Computed values

compound	symmetry	system	functional	result
CaNiBN	P4/nmm	spin-orbit: if heavy	r²SCAN with the coupling to phonons	Sommerfeld coefficient γ (r2SCAN, SOC-corrected where applicable) 1.53 mJ/(mol K²)
Ti3GaC4	Pm-3m	-	r²SCAN with the coupling to phonons	Sommerfeld coefficient γ (r2SCAN, SOC-corrected where applicable) 6.51 mJ/(mol K²)
InSnO2	R-3m	-	Eliashberg theory (on r²SCAN's linear response, with PBEsol's spin-orbit correction)	Sommerfeld coefficient γ (r2SCAN, SOC-corrected where applicable) 1.81 mJ/(mol K²); Tc (anisotropic Eliashberg, r2SCAN, any SOC correction included) 2.4 K; λe-ph 0.59; superconducting Tc within the isotropic approximation to Eliashberg theory 1.6 K; superconducting gap variation across the Fermi surface (r2SCAN, SOC-corrected where applicable) 124 %; London magnetic penetration depth of the defect-free crystal (r2SCAN plus any SOC correction) 44 nm
HfZrN2	R-3m	-	Eliashberg theory (on r²SCAN's linear response, with PBEsol's spin-orbit correction)	Sommerfeld coefficient γ (r2SCAN, SOC-corrected where applicable) 5.48 mJ/(mol K²); Tc (anisotropic Eliashberg, r2SCAN, any SOC correction included) 13.5 K; λe-ph 0.874; isotropic Eliashberg Tc (r2SCAN, SOC-corrected where applicable) 12.7 K; superconducting gap variation across the Fermi surface (r2SCAN, SOC-corrected where applicable) 47 %; London magnetic penetration depth of the defect-free crystal (r2SCAN plus any SOC correction) 35 nm
CaAlGe2	P-3m1	-	r²SCAN with the coupling to phonons	Sommerfeld coefficient γ (r2SCAN, SOC-corrected where applicable) 0.84 mJ/(mol K²)
Ta2Ir6B	Fm-3m	-	Eliashberg theory (on r²SCAN's linear response, with PBEsol's spin-orbit correction)	Sommerfeld coefficient γ (r2SCAN, SOC-corrected where applicable) 14.06 mJ/(mol K²); Tc (anisotropic Eliashberg, r2SCAN, any SOC correction included) 0.4 K; λep (r2SCAN, with any SOC correction) 0.42; isotropic Eliashberg Tc (r2SCAN, SOC-corrected where applicable) 0.4 K; London magnetic penetration depth of the defect-free crystal (r2SCAN plus any SOC correction) 64 nm; r2SCAN superconducting coherence length in the clean limit, including any spin-orbit correction 1030 nm
Hf2Si	I4/mcm	-	Eliashberg theory (on r²SCAN's linear response, with PBEsol's spin-orbit correction)	Sommerfeld coefficient γ (r2SCAN, SOC-corrected where applicable) 3.64 mJ/(mol K²); Tc (anisotropic Eliashberg, r2SCAN, any SOC correction included) 0.0 K; λe-ph 0.25; isotropic Eliashberg Tc (r2SCAN, SOC-corrected where applicable) 0.0 K; λep⟨(ħω)²⟩ in r²SCAN, including any correction for spin–orbit coupling 105 meV²; logarithmic average phonon frequency ω_log 16.7 meV
Y8P3S4	C2/m	-	r²SCAN with the coupling to phonons	Sommerfeld coefficient γ (r2SCAN, SOC-corrected where applicable) 16.01 mJ/(mol K²)
Y4BiTe3	Pm-3m	-	Eliashberg theory (on r²SCAN's linear response, with PBEsol's spin-orbit correction)	Sommerfeld coefficient γ (r2SCAN, SOC-corrected where applicable) 15.77 mJ/(mol K²); Tc (anisotropic Eliashberg, r2SCAN, any SOC correction included) 2.4 K; λe-ph 0.63; superconducting Tc within the isotropic approximation to Eliashberg theory 1.9 K; superconducting gap variation across the Fermi surface (r2SCAN, SOC-corrected where applicable) 82 %; London magnetic penetration depth of the defect-free crystal (r2SCAN plus any SOC correction) 53 nm
Sc4Sb3Te	Cmmm	-	Eliashberg theory (on r²SCAN's linear response, with PBEsol's spin-orbit correction)	Sommerfeld coefficient γ (r2SCAN, SOC-corrected where applicable) 6.58 mJ/(mol K²); Tc (anisotropic Eliashberg, r2SCAN, any SOC correction included) 0.0 K; λe-ph 0.17; isotropic Eliashberg Tc (r2SCAN, SOC-corrected where applicable) 0.0 K; λep⟨(ħω)²⟩ in r²SCAN, including any correction for spin–orbit coupling 73 meV²; ω_log (r2SCAN, with any SOC correction) 18.4 meV